DFT results

Compound; Space group; Functional; Calculated density [g/cm³]; Energy relative to the most stable decomposition products [meV/atom]
Ho2Se2Te; Fddd; DFT-HSE06; 6.67; 5